DFT results

When YB4 (space group #127) is calculated with r2SCAN meta-GGA, the ⟨V_Bader⟩(Y) is 13.9 Å3 and the ⟨V_Bader⟩(B) is 9.2 Å3.